According to r2SCAN, LaTiPt2Ga (I-4m2) has a unit-cell volume of 199.6 Å³ and a number of formula units Z of 2. According to GAM, In3Ga2As2PSb2 (C2) has a unit-cell volume of 1212 Å³, a number of formula units Z of 4 and a volume per atom of 30.31 Å³. At the PET-OMat-S (machine-learned potential) level, ordered Sn0.2Ge0.8S (R3m) shows a unit-cell volume (hexagonal axes) of 658.4 Å³ and a number of atoms in the cell of 30. At the PBE level, K2TiMoO6 (P4/mmm) shows a unit-cell volume (10 atoms) of 123.6 Å³ and a volume per atom of 12.36 Å³. According to r2SCAN, MgTiPd2 (Fm-3m) has a unit-cell volume of 250.2 Å³ and a number of formula units Z of 4. At the PBE level, NbVC2 (R-3m) shows a unit-cell volume (hexagonal axes) of 122.1 Å³ and a number of atoms in the cell of 12. According to PBE+D3(BJ), WSSe (Cm) has a unit-cell volume (Z = 6) of 335.8 Å³. According to PBEsol, InGaAlP2As (Cm) has a unit-cell volume (Z = 4) of 544.5 Å³. At the r2SCAN level, Y6RhSe3S2 (C2/m) shows a unit-cell volume of 555.8 Å³ and a number of formula units Z of 2. According to EAM (force field), WPd7 (Fm-3m) has a unit-cell volume of 487.2 Å³ and a number of formula units Z of 4. At the r2SCAN level, Ti2Ga (P63/mmc) shows a unit-cell volume of 96.66 Å³ and a number of formula units Z of 2. According to r²SCAN+U, Ac2CdMnO6 (C2/m) has a unit-cell volume (20 atoms) of 269.6 Å³ and a volume per atom of 13.48 Å³.